AgScTe₂O₆ [#164] / r2SCAN / volume of the conventional unit cell (10 atoms): 181.8 Å³
Bi₂Au₂KCs₃ [#6] / PBEsol / volume of the conventional unit cell (8 atoms): 322.9 Å³ / volume per atom: 40.37 Å³
IrLaRbO₄ [#107] / PBE / volume of the conventional unit cell: 203.4 Å³ / number of atoms in the cell: 14
Au3Sn [P-6m2] / LDA / volume of the conventional unit cell: 74.07 Å³ / number of atoms in the cell: 4
thallous chloride [#221] / BEEF-vdW / volume of the conventional unit cell (2 atoms): 62.12 Å³
AgRa2ReO6 [Fm-3m] / PET-MAD-S 1.6 (machine-learned potential) / volume of the conventional unit cell (40 atoms): 633.7 Å³
Fe₂Pb₂NaN₃ [#15] / r2SCAN / volume of the conventional unit cell (Z = 4): 604.2 Å³
Cr₂LiF₆ [#1] / r2SCAN+U / volume of the conventional unit cell: 106.0 Å³ / number of formula units Z: 1 / volume per atom: 11.78 Å³
ZnSiN2 [P3m1] / PBEsol+U / volume of the conventional unit cell (4 atoms): 40.76 Å³
Ti3Co2NiSiGe2 [Pm] / PBE / volume of the conventional unit cell: 122.5 Å³ / number of atoms in the cell: 9
SnCu₂ [#194] / MS-PBEl / volume of the conventional unit cell (6 atoms): 92.82 Å³
BeZnGe2P2As2 [P1] / PBEsol / volume of the conventional unit cell: 157.1 Å³ / number of formula units Z: 1
Ca2CrO3Br [P4/nmm] / rVV10 (remark: not the ground state) / volume of the conventional unit cell (Z = 2): 219.2 Å³ / volume per atom: 15.66 Å³
AlRuTi [#107] / r2SCAN / volume of the conventional unit cell: 88.11 Å³ / number of formula units Z: 2
GaScLaN₃ [#156] / PBE / volume of the conventional unit cell: 78.59 Å³ / number of atoms in the cell: 6
MnSbSe₃ [#62] / r2SCAN+rVV10 / volume of the conventional unit cell (Z = 4): 476.6 Å³
SnInCo₂Ir₂Hf₂ [#115] / PBEsol / volume of the conventional unit cell: 129.3 Å³ / number of atoms in the cell: 8 / volume per atom: 16.16 Å³
Hf2Co2Au [P4/mbm] / r2SCAN / volume of the conventional unit cell (Z = 2): 156.0 Å³ / volume per atom: 15.60 Å³
Bi₄O₇ [#2] / r2SCAN / volume of the conventional unit cell (Z = 2): 343.8 Å³
C49 TiSi2 [Cmcm] / MS0 / volume of the conventional unit cell: 170.6 Å³ / number of formula units Z: 4
Mo₂Cu₃O₉ [#2] / r2SCAN+U / volume of the conventional unit cell (Z = 2): 375.2 Å³
Ge₂SnSiO₈ [#6] / PET-OMat-S+D3(BJ) (machine-learned potential) / volume of the conventional unit cell: 117.9 Å³ / number of formula units Z: 1 / volume per atom: 9.821 Å³
InZn₂CuSe₄ [#42] / PBEsol / volume of the conventional unit cell (32 atoms): 742.9 Å³
CaCoAlSi2 [I-4m2] / PBEsol / volume of the conventional unit cell: 158.7 Å³ / number of atoms in the cell: 10
GeIr₂O₅ [#26] / r2SCAN / volume of the conventional unit cell: 185.8 Å³ / number of atoms in the cell: 16 / volume per atom: 11.61 Å³
FeTiSc₂O₆ [#38] / MACE-MPA-0 (machine-learned potential) / volume of the conventional unit cell: 342.1 Å³ / number of formula units Z: 2 / volume per atom: 17.11 Å³
hexagonal close-packed elemental lead / PET-OMat-S (machine-learned potential) / volume of the conventional unit cell (2 atoms): 64.89 Å³
rock-salt GeC [Fm-3m] / LDA / volume of the conventional unit cell (Z = 4): 81.66 Å³
CuPt₂Ir₂ [#166] / r2SCAN / volume of the conventional unit cell (hexagonal axes, 30 atoms): 425.7 Å³
Pb2Ge2STe3 [R3m] / r2SCAN / volume of the conventional unit cell (hexagonal axes, 24 atoms): 713.4 Å³
Sn₄AuPt₃La₂ [#38] / PET-OMat-S (machine-learned potential) / volume of the conventional unit cell: 476.4 Å³ / number of atoms in the cell: 20
HgBi₂Te₄ [#166] / vdW-DF3-opt2 / volume of the conventional unit cell (hexagonal axes, 21 atoms): 684.6 Å³